Simulation summary

With DFT (LDA), we obtain for Rb2Tl4TaNbSe8 (P-42m) a volume of the unit cell (16 atoms) of 470.4 Å³. Calculations on orthorhombic TaVN$_{2}$ (No. 25) with MACE-MPA-0 (machine-learned potential) yield a cell volume of 39.63 Å³ and a number of formula units Z of 1. With r2SCAN+D4, we obtain for cubic SrO$_{2}$ (No. 205) a unit cell volume (12 atoms) of 190.5 Å³. With DFT (r2SCAN), we obtain for orthorhombic ZrCu$_{2}$P$_{2}$ (No. 62) a conventional cell volume of 303.2 Å³ and a number of formula units Z of 4. Calculations on orthorhombic EuCdGeS$_{4}$ (No. 40) with rVV10 yield a unit cell volume of 675.6 Å³ and a number of atoms in the cell of 28. With r2SCAN+D3(BJ)-ATM, we obtain for SrTiSi2O7 (Cmcm) a cell volume V of 543.2 Å³ and a number of atoms in the cell of 44. Calculations on rhombohedral Fe$_{6}$CdSi (No. 166) with PET-OMat-S (machine-learned potential) yield a unit cell volume (hexagonal axes) of 294.5 Å³ and a number of atoms in the cell of 24. Calculations on tetragonal TiNiCuSi$_{2}$ (No. 119) with DFT-PBEsol yield a volume of the unit cell (Z = 2) of 129.0 Å³. Calculations on Pt2Ni2SiGe3 (Pm) with DFT-PBE yield a unit cell volume (8 atoms) of 120.4 Å³. With BEEF-vdW, we obtain for tetragonal AgCu$_{2}$GaS$_{4}$ (No. 121) a unit cell volume of 324.1 Å³ and a number of formula units Z of 2. Calculations on tetragonal MgCdZn$_{2}$Te$_{4}$ (No. 119) with MACE-MPA-0 (machine-learned potential) yield a volume of the conventional unit cell (16 atoms) of 418.4 Å³. Calculations on α-quartz SiO$_{2}$ with rigid-ion Morse (force field) yield a unit cell volume (9 atoms) of 114.1 Å³ and a volume per atom of 12.68 Å³. With PET-MAD-S 1.6 (machine-learned potential), we obtain for monoclinic Cs$_{2}$SrSn$_{2}$Se$_{4}$ (No. 12) a volume of the conventional unit cell of 638.2 Å³ and a number of formula units Z of 2. With MACE-MPA-0 (machine-learned potential), we obtain for orthorhombic SiGe (No. 51) a cell volume of 86.75 Å³, a number of formula units Z of 2 and a volume per atom of 21.69 Å³. Calculations on fcc Co with DFT-PBEsol yield a volume of the unit cell (4 atoms) of 41.54 Å³ and a volume per atom of 10.39 Å³. With PBEsol+D3, we obtain for cubic LaGaO$_{3}$ (No. 221) a unit cell volume of 58.53 Å³ and a number of atoms in the cell of 5. With DFT (r2SCAN), we obtain for Li2Sb (Fm-3m) a unit-cell volume (12 atoms) of 273.8 Å³. With r2SCAN+rVV10, we obtain for rhombohedral Sn$_{4}$WSe$_{10}$ (No. 160) a conventional cell volume (hexagonal axes, Z = 3) of 1098 Å³. Calculations on TaHf2N3 (P-6m2) with DFT (r2SCAN) yield a conventional cell volume (Z = 1) of 68.91 Å³. With DFT-PBEsol, we obtain for tetragonal ordered W$_{0.5}$Mo$_{0.5}$Ru (No. 123) a volume of the conventional unit cell of 57.67 Å³ and a number of atoms in the cell of 4. With r2SCAN+D3(BJ), we obtain for orthorhombic ordered HgSe$_{0.25}$Te$_{0.75}$ (No. 42) a unit cell volume of 1070 Å³ and a number of atoms in the cell of 32. With MACE-MPA-0 (machine-learned potential), we obtain for rhombohedral CaCdSn$_{2}$O$_{6}$ (No. 146) a volume of the unit cell (hexagonal axes) of 411.1 Å³ and a number of formula units Z of 3. Calculations on rhombohedral AgInAsCl (No. 160) with DFT-PBEsol yield a unit cell volume (hexagonal axes) of 327.9 Å³ and a number of atoms in the cell of 12. Calculations on InAlGa2As2P2 (Pm) with hybrid DFT (HSE06) yield a cell volume V (8 atoms) of 182.5 Å³.